Simulation summary

Sr2NiO4 [I4/mmm], spins alternating (001) planes by DFT-PBEsol -> DOS near EF (about ±0.4 eV) 1.002 states/eV per atom, largest local magnetic moment (spin contribution) 0.185 μB, total energy relative to the FM-initialised calculation -6.27 meV per Ni atom